Calculated properties

DFT-PBEsol run on CoAl in P213 finished: conventional cell volume = 93.86 Å³, number of atoms in the cell = 8
HSE12 run on Ba2LaBiO6 in C2/m finished: volume of the conventional unit cell = 335.2 Å³, number of atoms in the cell = 20, volume per atom = 16.76 Å³
rigid-ion Morse (force field) run on tetragonal Zr3SnO8 in I-42m, #121 finished: unit cell volume = 265.6 Å³, number of formula units Z = 2
DFT-PBE run on Mg2CdPAs in P3m1 finished: conventional cell volume (Z = 1) = 106.3 Å³
rVV10 run on monoclinic SiSe in C2/m, #12 finished: volume of the conventional unit cell = 211.2 Å³, number of formula units Z = 4
DFT-r2SCAN run on orthorhombic Mn4SiB2 in Cmmm, #65 finished: cell volume (14 atoms) = 145.3 Å³, volume per atom = 10.38 Å³
DFT-PBEsol run on Hg6SSe4Te in P3m1 finished: volume of the conventional unit cell = 350.0 Å³, number of formula units Z = 1
rev-vdW-DF2 run on tetragonal Bi2OS2 in P4/nmm, #129 finished: unit-cell volume = 219.7 Å³, number of atoms in the cell = 10
PBE+D3(BJ) run on hexagonal WVS4 in P-6m2, #187 finished: cell volume = 101.8 Å³, number of formula units Z = 1
CHGNet 0.3.0+D3(BJ) (machine-learned potential) run on MgBe2SeS2 in Cc finished: unit cell volume = 411.0 Å³, number of atoms in the cell = 24
DFT-PBEsol run on ZrTaSi in I4/mmm finished: volume of the unit cell (12 atoms) = 212.8 Å³
r2SCAN+rVV10 run on Ca(OH)2-II finished: unit cell volume = 185.8 Å³, number of atoms in the cell = 20
DFT-r2SCAN run on rhombohedral CaGeTe2 in R-3m, #166 finished: unit cell volume (hexagonal axes, 12 atoms) = 359.8 Å³
r2SCAN+rVV10+SOC run on trigonal Ge6STe5 in P-3m1, #164 finished: cell volume V (12 atoms) = 300.3 Å³, volume per atom = 25.02 Å³
DFT-r2SCAN run on TlBa2LaTi4O12 in Amm2 finished: unit cell volume (Z = 2) = 514.8 Å³
r2SCAN+rVV10 run on orthorhombic RbAsO2 in Pbcm, #57 finished: cell volume (Z = 4) = 304.6 Å³
DFT-r2SCAN run on hexagonal CaSe in P63/mmc, #194 finished: cell volume V = 210.7 Å³, number of formula units Z = 4, volume per atom = 26.34 Å³
rev-vdW-DF2 run on BiGeTe3 in P-31m finished: volume of the unit cell (10 atoms) = 339.7 Å³
PET-MAD-S 1.6 (machine-learned potential) run on cubic Zr4Rh4Sb3As in P-43m, #215 finished: unit cell volume (12 atoms) = 243.7 Å³, volume per atom = 20.31 Å³
DFT-r2SCAN run on monoclinic La8Sb3As2S3 in C2/m, #12 finished: cell volume (Z = 2) = 972.7 Å³
LDA+U run on fluorite-type CrO2 finished: cell volume V (Z = 4) = 100.3 Å³
DFT-PBEsol run on monoclinic ordered Hg0.5Cd0.5Te in Cm, #8 finished: cell volume V = 549.4 Å³, number of atoms in the cell = 16
DFT-PBEsol run on trigonal K2SnF6 in P-31m, #162 finished: volume of the unit cell (9 atoms) = 159.9 Å³
DFT-r2SCAN run on monoclinic CdHgZnTe3 in Cm, #8 finished: unit cell volume = 395.3 Å³, number of atoms in the cell = 12
DFT-r2SCAN run on tetragonal Ca2MnFeSn2 in P4/nmm, #129 finished: unit cell volume (12 atoms) = 293.9 Å³
PBE+D3(BJ) run on Bi2SSeTe in P21/m finished: unit-cell volume = 290.6 Å³, number of formula units Z = 2
DFT-r2SCAN run on monoclinic Mg2ZnCdSe4 in Cm, #8 finished: volume of the conventional unit cell = 415.6 Å³, number of atoms in the cell = 16
r2SCAN+rVV10 run on tetragonal In5Bi2Te in I4/mcm, #140 finished: unit cell volume (32 atoms) = 911.7 Å³
PET-MAD-S 1.6 (machine-learned potential) run on hexagonal NbMoRuC in P-6m2, #187 finished: volume of the conventional unit cell = 106.1 Å³, number of formula units Z = 2
r2SCAN+rVV10 run on monoclinic PdGeS3 in C2/m, #12 finished: volume of the unit cell = 427.6 Å³, number of atoms in the cell = 20
DFT-r2SCAN run on tetragonal NaLiCl2 in P4/mmm, #123 finished: conventional cell volume = 78.72 Å³, number of formula units Z = 1
DFT-r2SCAN run on hexagonal ZnO in P63mc, #186 finished: volume of the conventional unit cell (12 atoms) = 141.6 Å³